Q: What does r²SCAN give for Ba2N2O2W (Pnma)?
A: The magnetic moment is 0.0 Bohr magnetons per atom.

Task: estimate the r²SCAN result for CuPd3Zr2 (P4mm).
Answer: magnetic moment 0.0 Bohr magnetons per atom

Task: estimate the r²SCAN result for Co2RhPd (P4/mmm).
Answer: magnetic moment 1.4 Bohr magnetons per atom

Q: What does r²SCAN give for AlB6Cr6Si2 (Cmmm) (remark: the magnetic order is undecided)?
A: The magnetic moment is 0.0 Bohr magnetons per atom.

Task: estimate the HISS result for Ga3Rh3Ti3V2W (Imm2).
Answer: magnetic moment 0.7 Bohr magnetons per atom

Q: What does r²SCAN give for ScMg3Ni4 (P4/mmm)?
A: The magnetic moment is 0.1 Bohr magnetons per atom.

Q: What does vdW-DF-cx give for BiZr (Cmcm)?
A: The magnetic moment is 0.0 Bohr magnetons per atom.

Task: estimate the r²SCAN result for Co9Nb2Y (R-3m).
Answer: magnetic moment 1.2 Bohr magnetons per atom